First-principles data

hybrid DFT (HSE06) predicts that Ca3SnTe4 (P4/mmm, no. 123) has an optical dielectric constant of 11.3, an index of refraction of 3.36, a refractive index anisotropy (Δn) of 0.883, a sub-gap reflectivity R of 0.293 and an electronic polarisability of 47.4 Å³ per formula unit. PET-MAD-S 1.6 (machine-learned potential) gives RuPt3 (Cmmm, no. 65) (remark: without LO-TO splitting) an ω_max(Γ) of 209 cm^-1. r2SCAN+rVV10 gives amorphous Si0.77Ca0.23O0.67N0.73 (remark: a learned potential made the glass) a mass per unit volume of 2.82 g cm⁻³. r2SCAN+U predicts that Fe2MoO6 (Cmc21, no. 36) has a calculated minimum direct energy gap of 2.54 eV. r2SCAN+U gives Sr2La2CoW2O12 (R-3m) a distance between the nearest tungsten and oxygen atoms of 1.85 Å, a distance between the nearest cobalt and oxygen atoms of 2.03 Å, a distance between the nearest strontium and oxygen atoms of 2.60 Å and a distance between the nearest lanthanum and oxygen atoms of 2.66 Å. r2SCAN+rVV10 with HSE06 band edges gives rhombohedral bismuth(01-12) on top of wurtzite-derived Zn2PN3(100) (remark: this method failed a lab check: a barrier's change between two metals on one substrate) an electron Schottky barrier of 2.33 eV and a hole Schottky barrier of 1.88 eV. hybrid DFT (HSE06) predicts that Cs4Au2AsP (Amm2, no. 38) (uniaxial [100] strain of -2.4%, laterally clamped) has a conduction-band effective mass of 0.40 m_e. hybrid DFT (HSE06) predicts that Li4TaNb3O12 (R3, no. 146) has a total (electronic + ionic) dielectric constant of 36.0. r2SCAN+rVV10 and r2SCAN predicts that SiTe2 (P21/c, no. 14) has an electron Fröhlich parameter αe of 0.244, a binding energy of the electron polaron of 7.8 meV, a m*_pol (electron) of 0.46 m_e, an αh of 0.263, a binding energy E_pol of a hole polaron of 8.5 meV and a polaronic hole mass of 0.52 m_e. DFT (r2SCAN) gives MnZr2Se4(201) (C2/m, no. 12) (Se termination above Zr) a surface relaxation Δz of the outer Se atoms (relative to the slab center, outward positive) of 0.04 Å. PET-OMat-S (machine-learned potential) predicts that V8Au (I4/mmm, no. 139) (biaxial ε∥ = -2%, (001) plane) (remark: without LO-TO splitting) has an ω_max(Γ) of 330 cm^-1. r2SCAN with HSE06 band edges predicts that S_Sb in CoSbS3 (Pnma, no. 62) (under the most favorable growth conditions for the defect) (remark: further charges may be stable) has a defect formation energy at mid-gap of 1.36 eV. r2SCAN+rVV10 gives rhombohedral antimony(0001) grown on zinc-blende aluminum antimonide (110) (remark: this method failed a lab check: work of separation) a work of separation W_sep of 0.28 J/m². r2SCAN+rVV10 gives C8H6ClNO (P21/c, no. 14) an energy above the ground-state hull of 254 meV per atom, an E_coh per atom of 5.16 eV/atom and a theoretical density of 1.58 g cm⁻³. DFT (r2SCAN) predicts that NiPdGe (P4/nmm, no. 129) has a mean Bader charge on nickel atoms of -0.07 e, a mean Bader charge on palladium atoms of -0.19 e and a mean Bader charge on germanium atoms of 0.26 e. r2SCAN+rVV10 predicts that BaCeCuTeS2 (Cmcm, no. 63) has a conduction-band effective mass of 0.81 m_e.